Calculated properties

Calculations on tetragonal Ta$_8$Cr (space group I4/mmm, tetragonal) with HSE12s yield a theoretical band gap of 0.00 eV.

Calculations on TaMo6 (space group R-3m) with DFT (PBEsol) yield a bulk modulus of 271 GPa.

With DFT (r2SCAN), we obtain for orthorhombic Hf$_6$MnRu$_5$ (space group Immm, orthorhombic) a field gradient Vzz (Mn) of -0.76 ×10²¹ V/m², a field gradient's asymmetry (Mn) of 0.47, a quadrupole coupling size (Mn) of 6.05 MHz and a highest NQR line (Mn) of 1.75 MHz.

With r2SCAN+rVV10, we obtain for tetragonal La$_2$YCBi (space group P4/mmm, tetragonal) a mean Bader basin volume (La) of 24.6 Å³, a mean Bader basin volume (Y) of 18.7 Å³, a mean Bader basin volume (C) of 18.6 Å³ and a mean Bader basin volume (Bi) of 47.2 Å³.

With DFT (r2SCAN), we obtain for BiO2 (space group C2/c) (+3% uniaxial strain along [001], other dimensions held) an energy relative to the unstrained cell of 6.665 meV/atom and a uniaxial stress, positive in tension of 4.876 GPa.

Calculations on rhombohedral SrCaNBr (space group R$\bar{3}$m, rhombohedral) with DFT (LDA) yield a shear modulus (Hill average) of 38.37 GPa, a Young's modulus (Hill average) of 95.71 GPa, an elastic constant C11 of 121.4 GPa, an elastic constant C12 of 38.50 GPa and an elastic constant C13 of 34.00 GPa.

With r2SCAN+rVV10, we obtain for cubic HfN(100) on a trigonal ZrSe$_2$(0001) substrate a shortest distance across of 2.74 Å and an interface dipole of -3.00 eV.

With r2SCAN+rVV10, we obtain for Cs3Tl3GeBr8 (space group R-3m) an energy of formation of -1.27 eV/atom.

With DFT (r2SCAN), we obtain for monoclinic RbBe$_2$F$_5$ (space group C2, monoclinic) (T/K = 300) a frequency below which heat is carried (90%) of 498 cm-1.

In experiments on Sb (R-3m), the bulk modulus is 42 GPa (trigonal). With HSE06+D3, we obtain for rhombohedral Sb (space group R-3m) a bulk modulus of 51 GPa.

Calculations on an interstitial H atom (H$_\text{i}$) in orthorhombic Ag$_2$SnTe$_2$Se (space group Cmc2$_1$, orthorhombic) (under the most favorable growth conditions for the defect) with r2SCAN+rVV10 with HSE06 band edges (remark: further charges may be stable) yield a formation energy with Fermi level in mid gap of 1.32 eV.

With DFT (r2SCAN), we obtain for tetragonal PrBi$_2$O$_4$Br (space group P4/mmm, tetragonal) an electronic permittivity of 5.48, an ionic permittivity of 25.1, a refractive index of 2.34, a birefringence of 0.199, a reflectance below the gap of 0.161 and an electronic polarisability of 21.0 Å³ per formula unit.

Calculations on Sr4PtO6 (space group R-3c) with DFT (r2SCAN) yield a lattice thermal conductivity along a at 300 K by the Boltzmann equation in r2SCAN of 3.44 W/(m K), a lattice thermal conductivity along b at 300 K by the Boltzmann equation in r2SCAN of 3.44 W/(m K), a lattice thermal conductivity along c at 300 K by the Boltzmann equation in r2SCAN of 4.20 W/(m K), a free path beyond which half of the heat is carried at 300 K by the Boltzmann equation in r2SCAN of 22.3 nm, a mean lattice thermal conductivity with one isotope of each element at 300 K by the Boltzmann equation in r2SCAN of 3.70 W/(m K) and a share of the heat-carrying phonons' scattering that is by four-phonon collisions at 300 K by the Boltzmann equation in r2SCAN of 5.3 %.

Calculations on tetragonal Y$_2$Sb (space group P4/nmm, tetragonal) with r2SCAN+rVV10 yield a nearest neighbours (Y–Sb) of 3.11 Å and a nearest neighbours (Y–Y) of 3.16 Å.

Calculations on hexagonal BaPdO$_3$ (space group P6$_3$22, hexagonal) with DFT (PBEsol) yield a lowest optical phonon at the zone centre (negative if imaginary) of -54.67 cm⁻¹, a mean electronic relative permittivity of 5.313 and a long-wavelength refractive index (mean over directions) of 2.305.

With r2SCAN+rVV10, we obtain for monoclinic LiUBr$_4$ (space group C2/m, monoclinic) a net moment of 0.00 μB/atom.